DFT results

PBEsol+D3 gives In substituting for Hg in CdHgZn2Se4 (Pmm2) (1 in 4) (remark: doubtful: it includes the strain energy of another functional's geometry) an energy of substitution of 0.01 eV.
PBEsol predicts that Si at the C position (SiC) (site 2 of 2) in B3 C4 Lu4 (P2/m, no. 10) (1 out of 16) has an energy of substitution of 2.95 eV.
LDA gives Sr at the Cs position (SrCs) in Cl2 Cs1 (I4/mmm, no. 139) (1 out of 10) (remark: doubtful: it includes the strain energy of another functional's geometry) an energy of substitution of -2.12 eV.
SevenNet-0 (machine-learned potential) gives O at the S position (OS) (4-fold site) in Bi1 Br1 Ca1 S2 (C2/m, no. 12) (1 out of 12) an energy of substitution of -1.17 eV.
r²SCAN predicts that Pt at the Co position (PtCo) in Co1 Ni2 Zn1 (I4/mmm, no. 139) (1 out of 8) has an energy of substitution of -0.49 eV.
PET-OMAD-S (machine-learned potential) gives Hf at the Ca position (HfCa) (site 1 of 3) in Ca5 S8 Y3 (R-3m, no. 166) (1 out of 10) an energy of substitution of 2.03 eV.
LDA gives Sb substituting for Pb in pyrite-type PbO2 (Pa-3) (1 in 8) (remark: doubtful: the pseudopotential, basis or grid may have caused an error) an energy of substitution of -1.41 eV.
r²SCAN gives Ru substituting for Al in rhombohedral LaAlO3 (R-3c) (1 in 8) (remark: doubtful: the run may have ended in a false, metastable or unconverged electronic or spin state) an energy of substitution of 6.90 eV.
vdW-DF-cx predicts that Ca at the Pd position (CaPd) (site 3 of 3) in tetragonal palladium(II) sulfide (1 out of 16) (remark: doubtful: it includes the strain energy of another functional's geometry) has an energy of substitution of -2.60 eV.
r2SCAN+rVV10 predicts that Pb at the Sn position (PbSn) in Bi1 Rb1 Sn1 (P63mc, no. 186) (1 out of 8) has an energy of substitution of 0.00 eV.
PET-MAD-S 1.6 (machine-learned potential) predicts that In at the Zn position (InZn) (5-fold site) in Rh2 Sr1 Zn2 (Fmmm, no. 69) (1 out of 12) has an energy of substitution of -0.36 eV.
PET-MAD-S 1.6 (machine-learned potential) gives Se at the C position (SeC) (next to 6 Ta) in C2 N3 Nb3 Ta2 (P3m1, no. 156) (1 out of 8) an energy of substitution of 1.62 eV.
PBEsol gives Nb at the Sc position (NbSc) (8-fold site) in In1 Sc3 Zn2 (P4/mmm, no. 123) (1 out of 12) an energy of substitution of 1.00 eV.
PBEsol+D3(BJ) predicts that Hg at the B position (HgB) in boron nitride (F-43m, no. 216) (1 out of 27) (remark: doubtful: it includes the strain energy of another functional's geometry) has an energy of substitution of 14.38 eV.
MACE-MPA-0 (machine-learned potential) predicts that Mn substituting for Cu (5-fold site) in Sr2AgCu3P4 (C222) (1 in 9) has an energy of substitution of -0.82 eV.
vdW-DF2 predicts that Ba at the Cs position (BaCs) in Au1 Cs1 H3 (I4/mmm, no. 139) (1 out of 6) (remark: doubtful: it includes the strain energy of another functional's geometry) has an energy of substitution of 0.32 eV.